Computed values

At the DFT-HSE06 level, a sulfur-on-indium antisite (S_{In}) in orthorhombic CaIn2S4 (space group Cccm) shows a charge-state transition level (+/-) referenced to the VBM of 1.20 eV and a charge-state transition level (+/-) under the CBM of 1.90 eV.
At the r2SCAN+rVV10 with HSE06 band edges level, a substitutional bromine impurity at the sulfur site (Br_{S}) in monoclinic TiS3 (space group P21/m) (2e (0.74, 0.25, 0.45)) (remark: further charges may be stable) shows a charge-state transition level (+/0) referenced to the VBM of 1.00 eV and a charge-state transition level (+/0) under the CBM of 0.08 eV.
According to DFT-HSE06, a substitutional chlorine impurity at the carbon site (Cl_{C}) in monoclinic B4C (space group Cm) (2a position with (x, y, z) = (0.57, 0, 0.92)) has a charge-state transition level (0/2-) referenced to the VBM of 3.13 eV and a charge-state transition level (0/2-) under the CBM of 0.66 eV.
According to r2SCAN with HSE06 band edges, a substitutional lithium impurity at the zinc site (Li_{Zn}) in cubic ordered Cd0.25Zn0.75Se (space group P-43m) (remark: further charges may be stable) has a charge-state transition level (0/-) referenced to the VBM of 0.15 eV and a charge-state transition level (0/-) under the CBM of 1.95 eV.
According to DFT-HSE06, a substitutional fluorine impurity at the selenium site (F_{Se}) in monoclinic InSbSe (space group Cm) (2a position with (x, y, z) = (0.89, 0, 0.22)) (remark: further charges may be stable) has a charge-state transition level (+/-) referenced to the VBM of 1.12 eV and a charge-state transition level (+/-) under the CBM of 0.39 eV.
At the DFT-HSE06 level, interstitial Ar in monoclinic HfO2 (space group P21/c) shows a charge-state transition level (2+/0) referenced to the VBM of 1.60 eV, a charge-state transition level (2+/0) under the CBM of 4.12 eV, a charge-state transition level (0/-) referenced to the VBM of 5.42 eV and a charge-state transition level (0/-) under the CBM of 0.29 eV.
At the r2SCAN+rVV10 with HSE06 band edges level, the selenium self-interstitial (Se_{i}) in rhombohedral Bi2Se2S (space group R3m) (remark: further charges may be stable) shows a charge-state transition level (4+/2+) referenced to the VBM of 0.31 eV, a charge-state transition level (4+/2+) under the CBM of 0.80 eV, a charge-state transition level (0/2-) referenced to the VBM of 1.02 eV and a charge-state transition level (0/2-) under the CBM of 0.09 eV.
According to DFT-HSE06, Li on Sr's site in Sr2Ge3O8 (space group C2/m) has a charge-state transition level (0/-) referenced to the VBM of 1.01 eV and a charge-state transition level (0/-) under the CBM of 3.65 eV.
According to r2SCAN+rVV10 with HSE06 band edges, a substitutional carbon impurity at the oxygen site (C_{O}) in orthorhombic Te2SO7 (space group Pmn21) (site multiplicity 4, Wyckoff letter b, coordinates 0.24, 0.91, 0.87) (remark: further charges may be stable) has a charge-state transition level (4+/2+) referenced to the VBM of 1.57 eV, a charge-state transition level (4+/2+) under the CBM of 3.39 eV, a charge-state transition level (2+/0) referenced to the VBM of 1.85 eV and a charge-state transition level (2+/0) under the CBM of 3.10 eV.
At the r2SCAN with HSE06 band edges level, an oxygen-site vacancy (v_{O}) in triclinic BiZn2VO6 (space group P-1) (2i site at (0.44, 0.62, 0.19)) shows a charge-state transition level (2+/+) referenced to the VBM of 2.70 eV and a charge-state transition level (2+/+) under the CBM of 1.34 eV.
At the r2SCAN with HSE06 band edges level, a substitutional fluorine impurity at the oxygen site (F_{O}) in zircon-type LuVO4 (space group I41/amd) (remark: further charges may be stable) shows a charge-state transition level (+/0) referenced to the VBM of 3.48 eV and a charge-state transition level (+/0) under the CBM of 1.00 eV.
According to r2SCAN+rVV10 with HSE06 band edges, a sulfur-site vacancy (V_{S}) in monoclinic BaSrGeS4 (space group P21/m) (Wyckoff position 4f (0.5, 0.01, 0.25)) (remark: further charges may be stable; By its imaginary polar vibration the perfect crystal would distort at 0 K, and these numbers are for the undistorted form) has a charge-state transition level (2+/0) referenced to the VBM of 1.16 eV and a charge-state transition level (2+/0) under the CBM of 2.38 eV.
According to r2SCAN with HSE06 band edges, a substitutional magnesium impurity at the aluminum site (Mg_{Al}) in monoclinic GaAl2N3 (space group Cm) (2a position with (x, y, z) = (0.39, 0, 0.28)) (remark: further charges may be stable) has a charge-state transition level (0/-) referenced to the VBM of 0.85 eV and a charge-state transition level (0/-) under the CBM of 3.83 eV.
According to r2SCAN+rVV10 with HSE06 band edges, an interstitial chlorine atom (Cl_{i}) in 2H-MoS2 (space group P63/mmc) has a charge-state transition level (+/-) referenced to the VBM of 0.53 eV and a charge-state transition level (+/-) under the CBM of 0.94 eV.
According to DFT-HSE06, a substitutional iron impurity at the hafnium site (Fe_{Hf}) in monoclinic ordered Sr0.75Ca0.25HfO3 (space group Pm) (Wyckoff site 2c, atomic coordinates 0.49, 0.25, 0.97) has a charge-state transition level (2+/+) referenced to the VBM of 0.23 eV, a charge-state transition level (2+/+) under the CBM of 5.68 eV, a charge-state transition level (+/0) referenced to the VBM of 1.08 eV, a charge-state transition level (+/0) under the CBM of 4.82 eV, a charge-state transition level (0/-) referenced to the VBM of 1.15 eV and a charge-state transition level (0/-) under the CBM of 4.75 eV.
According to DFT-HSE06, the complex formed by a substitutional arsenic impurity and a substitutional antimony impurity (As_{Ge}–Sb_{Ge}) in diamond-cubic Ge (space group Fd-3m) has a charge-state transition level (2+/0) referenced to the VBM of 0.46 eV and a charge-state transition level (2+/0) under the CBM of 0.29 eV.
At the DFT-HSE06 level, Si on Al's site in CdAlSbTe (space group R3m) shows a charge-state transition level (+/0) referenced to the VBM of 1.57 eV, a charge-state transition level (+/0) under the CBM of 0.21 eV, a charge-state transition level (0/-) referenced to the VBM of 1.67 eV and a charge-state transition level (0/-) under the CBM of 0.11 eV.
According to r2SCAN with HSE06 band edges, the oxygen self-interstitial (O_{i}) in tetragonal LiCuO (space group I4/mmm) has a charge-state transition level (-/2-) referenced to the VBM of 2.18 eV and a charge-state transition level (-/2-) under the CBM of 0.11 eV.
At the r2SCAN with HSE06 band edges level, a substitutional lithium impurity at the cadmium site (Li_{Cd}) in tetragonal ordered Mg0.5Cd0.5SiAs2 (space group I-4) shows a charge-state transition level (0/-) referenced to the VBM of 0.03 eV and a charge-state transition level (0/-) under the CBM of 1.85 eV.
At the r2SCAN with HSE06 band edges level, an interstitial hydrogen atom (H_{i}) in olivine-type Mg2SiSe4 shows a charge-state transition level (+/-) referenced to the VBM of 1.62 eV and a charge-state transition level (+/-) under the CBM of 1.44 eV.
According to r2SCAN with HSE06 band edges, Ag on Zr's site in ZrO2 (space group Pca21) has a charge-state transition level (-/2-) referenced to the VBM of 2.01 eV, a charge-state transition level (-/2-) under the CBM of 3.48 eV, a charge-state transition level (2-/3-) referenced to the VBM of 2.90 eV and a charge-state transition level (2-/3-) under the CBM of 2.59 eV.
According to DFT-HSE06, Se vacancy in Zn5TeSe4 (space group I-4m2) (site 4f at 0 0.5 0.65) (remark: further charges may be stable) has a charge-state transition level (2+/0) referenced to the VBM of 1.15 eV and a charge-state transition level (2+/0) under the CBM of 0.92 eV.
At the DD-RSH-CAM level, Cu vacancy in BaCuScS3 (space group Cmcm) (remark: further charges may be stable) shows a charge-state transition level (+/-) referenced to the VBM of 0.20 eV and a charge-state transition level (+/-) under the CBM of 2.05 eV.
At the r2SCAN with HSE06 band edges level, an interstitial hydrogen atom (H_{i}) in monoclinic HfAs8O18 (space group C2/c) shows a charge-state transition level (+/-) referenced to the VBM of 2.90 eV and a charge-state transition level (+/-) under the CBM of 2.24 eV.